Simulation summary

With HSE06 with spin–orbit coupling, we obtain for CaPdBN (P4/nmm) a undoped conductivity over relaxation time (a, 300 K) of 7.6 ×10¹⁸ per Ω m s, a undoped conductivity over relaxation time (a, 600 K) of 22 ×10¹⁸ per Ω m s, a undoped conductivity over relaxation time (a, 900 K) of 41 ×10¹⁸ per Ω m s, a undoped conductivity over relaxation time (c, 300 K) of 0.72 ×10¹⁸ per Ω m s, a undoped conductivity over relaxation time (c, 600 K) of 2.1 ×10¹⁸ per Ω m s and a undoped conductivity over relaxation time (c, 900 K) of 4.2 ×10¹⁸ per Ω m s.

With HSE06 with spin–orbit coupling, we obtain for RbYTe2 (P63/mmc) a undoped conductivity over relaxation time (a, 900 K) of 0.00028 ×10¹⁸ per Ω m s.

Calculations on Sr6GaN5 (P63/mcm) with HSE06 with spin–orbit coupling yield a undoped conductivity over relaxation time (a, 900 K) of 0.0075 ×10¹⁸ per Ω m s and a undoped conductivity over relaxation time (c, 900 K) of 0.0090 ×10¹⁸ per Ω m s.

Calculations on Ga2SbP (P-4m2) with HSE06 with spin–orbit coupling yield a undoped conductivity over relaxation time (600 K) of 0.0025 ×10¹⁸ per Ω m s and a undoped conductivity over relaxation time (900 K) of 0.053 ×10¹⁸ per Ω m s.

With HSE06 with spin–orbit coupling, we obtain for ordered Hg0.25Cd0.75Te (P-4m2) a undoped conductivity over relaxation time (600 K) of 0.00092 ×10¹⁸ per Ω m s and a undoped conductivity over relaxation time (900 K) of 0.025 ×10¹⁸ per Ω m s.

With r2SCAN with spin–orbit coupling, we obtain for Ag2HgSiTe3Se (Cm) (remark: The undoped crystal's own electrons and holes change the coefficient by 10 μV/K or more up to 10¹⁸ per cm³ at 600 K and up to 10¹⁹ at 900 K, and the second set's often at heavier doping and lower temperature too. Those values, of which some even have their sign reversed, hang on the gap, and on giving electrons and holes the same relaxation time. r2SCAN usually makes a gap too narrow. HSE06 gives these bands a gap of 0.83 eV) a undoped conductivity over relaxation time (third, 300 K) of 0.00011 ×10¹⁸ per Ω m s, a undoped conductivity over relaxation time (third, 600 K) of 0.028 ×10¹⁸ per Ω m s and a undoped conductivity over relaxation time (third, 900 K) of 0.24 ×10¹⁸ per Ω m s.

With HSE06 with spin–orbit coupling, we obtain for Sr5Sn2P6 (Pbam) a undoped conductivity over relaxation time (600 K) of 0.00032 ×10¹⁸ per Ω m s and a undoped conductivity over relaxation time (900 K) of 0.015 ×10¹⁸ per Ω m s.

Calculations on CdIn2SiAs4 (I-42m) with HSE06 with spin–orbit coupling yield a undoped conductivity over relaxation time (a, 600 K) of 0.00035 ×10¹⁸ per Ω m s, a undoped conductivity over relaxation time (a, 900 K) of 0.015 ×10¹⁸ per Ω m s, a undoped conductivity over relaxation time (c, 600 K) of 0.00034 ×10¹⁸ per Ω m s and a undoped conductivity over relaxation time (c, 900 K) of 0.014 ×10¹⁸ per Ω m s.

With r2SCAN with spin–orbit coupling, we obtain for beta-AgVO3 (Cm) (remark: The holes are so heavy that they may hop rather than move in bands, which the calculation assumes) a undoped conductivity over relaxation time (900 K) of 0.00028 ×10¹⁸ per Ω m s.

Calculations on LaP7 (P21/c) with HSE06 with spin–orbit coupling yield a undoped conductivity over relaxation time (best conducting, 900 K) of 0.0037 ×10¹⁸ per Ω m s, a undoped conductivity over relaxation time (second, 900 K) of 0.0012 ×10¹⁸ per Ω m s and a undoped conductivity over relaxation time (third, 900 K) of 0.00090 ×10¹⁸ per Ω m s.

With HSE06 with spin–orbit coupling, we obtain for half-Heusler MgCuBi (F-43m) a undoped conductivity over relaxation time (300 K) of 220 ×10¹⁸ per Ω m s, a undoped conductivity over relaxation time (600 K) of 220 ×10¹⁸ per Ω m s and a undoped conductivity over relaxation time (900 K) of 220 ×10¹⁸ per Ω m s.

With r2SCAN with spin–orbit coupling, we obtain for KNaMoO2F4 (P4/nmm) (remark: The holes are so heavy that they may hop rather than move in bands, which the calculation assumes) a undoped conductivity over relaxation time (a, 900 K) of 2.4e-05 ×10¹⁸ per Ω m s and a undoped conductivity over relaxation time (c, 900 K) of 5.9e-05 ×10¹⁸ per Ω m s.